Calculated properties

formula  space group  theory  remark  result
KSn4(PO4)3  F-43c  r2SCAN+rVV10  -  magnetic moment per formula unit 0.00 μB
Ce2CuAuO2S2  P21/m  optPBE-vdW  another spin order may be lower  magnetic moment 1.14 μB/formula unit
LiFeRh4Al6  P-3m1  r2SCAN  -  total magnetic moment 0.00 μB per formula unit
MgScInS4  P4122  r2SCAN+rVV10  -  total magnetic moment per formula unit 0.00 μB
ThGeS  P4/nmm  r2SCAN  -  magnetic moment 0.00 μB per formula unit
Mo3Rh4  P21/m  r2SCAN  -  net magnetic moment 0.00 μB per formula unit
Ca2P2Se6  R-3  r2SCAN  -  total magnetic moment 0.00 μB per formula unit
Li4BiSe2I3  R3m  r2SCAN+D4  -  net magnetic moment 0.00 μB per formula unit
SiNBr  Pca21  r2SCAN+D4  -  total magnetic moment 0.00 μB per formula unit
Ga15PN16  Im-3m  r2SCANh  -  total spin moment 0.00 μB/formula unit
MnIn  P4/mmm  LDA  other calculations of this phase find no net moment  magnetic moment 2.52 μB/formula unit
CsFeSnO4  Imm2  PBE+U  -  magnetic moment 0.00 μB/formula unit
MnFe2In  Fm-3m  PBEsol+SOC  not the ground state  total spin moment 7.42 μB per formula unit
La16VSi11  P-4  PBEsol  -  net moment 0.00 μB/formula unit
CaLaW4Si4C2  P4/mmm  r2SCAN  -  magnetic moment per formula unit 0.00 μB
Fe2CoPd3  P2/m  WC  another spin order may be lower  magnetic moment 8.94 μB per formula unit